Simulation summary

Zr7I6Br8 (R3), temperature: 900, bands: hse06, doping: 19 by Boltzmann transport in two models of scattering (r2SCAN's bands fitted to HSE06's, with spin-orbit coupling) => two-signed Seebeck coefficient at 900 K 219 μV/K